Simulation summary

Task: estimate the r²SCAN result for Ca6MgZn5 [Cmmm].
Answer: perceptual lightness L* 79, colour parameter a* -3, b* value -4 and C* value in CIELAB color space 5

Q: What does r²SCAN give for Ba₂In₅Ge₃ [P4̄m2]?
A: The perceptual lightness L* is 83, the colour parameter a* is 0.00, the b* value is 0.00 and the C* value in CIELAB color space is 0.00.

Q: What does r²SCAN give for Sr₃Mg₃Sn₈ [Immm]?
A: The perceptual lightness L* is 83, the colour parameter a* is -1, the b* value is 1 and the C* value in CIELAB color space is 1.

Q: What does r²SCAN give for V₉Ir [C2/m]?
A: The perceptual lightness L* is 80, the colour parameter a* is 1, the b* value is 3 and the C* value in CIELAB color space is 3.

Q: What does r²SCAN give for Ba4IrAu [I4/mcm]?
A: The perceptual lightness L* is 65, the colour parameter a* is 0.00, the b* value is 2 and the C* value in CIELAB color space is 2.

Q: What does r²SCAN give for FeRhIrGa [F4̄3m]?
A: The perceptual lightness L* is 79, the colour parameter a* is 0.00, the b* value is -1 and the C* value in CIELAB color space is 1.

Task: estimate the r2SCAN+rVV10 result for Sr₂RhSb₂ [C2/m].
Answer: perceptual lightness L* 65, colour parameter a* 0.00, b* value 1 and C* value in CIELAB color space 1

Q: What does r²SCAN give for Fe₃Co₄Ir [P4/mmm]?
A: The perceptual lightness L* is 79, the colour parameter a* is 2, the b* value is 3 and the C* value in CIELAB color space is 4.